DFT results

With hybrid DFT (HSE06), we obtain for AuInSe2 (R-3m) (wavelength: 248) a refractive index at 248 nm on HSE06's bands of 3.09 and a birefringence at 248 nm on HSE06's bands of 0.723.